We ran r2SCAN on Co₅Ti₂SiB₂ in P4/mbm and found that its minimum Co–B interatomic distance is 2.04 angstrom, its minimum Co–Si interatomic distance is 2.37 angstrom and its minimum Ti–B interatomic distance is 2.43 angstrom.
When InLaPo₂ in Amm2 is calculated with r2SCAN+rVV10 shifted to the HSE06 gap, the RI at 589 nm (along a) is 2.47, the b-axis refractive index at 589 nm is 3.14 and the c-axis refractive index at 589 nm is 4.98.
When MgGeF₄ in C2 is calculated with r2SCAN+rVV10, the V/N is 13.7 Å³ per atom.
We ran r2SCAN+rVV10 on ordered RbI₀.₂Br₀.₈ in Immm and found that its principal EFG component Vzz at the I site is 2.68 ×10²¹ V/m², its I-site field-gradient asymmetry parameter is 0.44, its absolute value of the nuclear quadrupole coupling constant of iodine is 44.6 MHz and its position of the highest-frequency peak in the iodine NQR spectrum is 12.9 MHz.
We ran r2SCAN+rVV10 with HSE06 band edges on Br vacancy in C6H7BrO3 in P212121 (in equilibrium with the phases into which the crystal would decompose) and found that its defect formation energy at mid-gap is 1.65 eV.
When lithium scandium bromide (Li₃ScBr₆) in C2 is calculated with r2SCAN+rVV10 shifted to the HSE06 gap, the refractive index in the long-wavelength limit is 1.89, the high-frequency dielectric constant is 3.55, the refractive index n (λ = 589 nm) is 1.93, the double refraction at long wavelengths is 0.016, the refractive-index anisotropy at 589 nm is 0.019 and the Abbe number Vd is 26.
We ran r2SCAN on AgPt₂Y₂ in Immm and found that its E_f is -1.02 eV atom⁻¹.
We ran r2SCAN on Ni₈LaSr₂CsP₈ in P4/nmm and found that its density is 5.47 g/cc, its E_compound − E_competing phases is 26 meV/atom, its atomization energy per atom is 4.46 eV atom⁻¹ and its density of states at the Fermi level is 0.55 per eV per atom.